Calculated properties

compound	symmetry	functional	result
FeIr₄ intermetallic	I4/m, #87	the RPA on formation and cohesion (on r2SCAN's orbitals)	cohesive energy in the random-phase approximation 6.74 eV/atom; ACFDT-RPA formation energy -0.10 eV/atom
AuBe5-type ZrNi₅	-	the RPA on formation and cohesion (on r2SCAN's orbitals)	cohesive energy in the random-phase approximation 4.82 eV/atom